Computed values

orthorhombic SSb<sub>2</sub>Te<sub>2</sub>(110) slab (Pnma), Te termination above Te, Sb and Sb; r²SCAN+rVV10; mean in-plane tensile surface stress: 0.3 N/m
W2As3 (C2/m), (001) surface, ending in WAs over As; r2SCAN meta-GGA; mean in-plane tensile surface stress: 2.2 N/m
Ge2SiS4 (P21/c), (010) surface, ending in S over 2 S; r²SCAN+rVV10; mean in-plane tensile surface stress: 0.1 N/m
tetragonal IrRhZr<sub>4</sub>(110) slab (I422), half a plane of Zr termination above Zr; r2SCAN meta-GGA; mean in-plane tensile surface stress: 1.9 N/m